Simulation summary

## Hg₂PuCl₈ (P-1)
r2SCAN+rVV10 results
conduction-band effective mass: 20.00 m0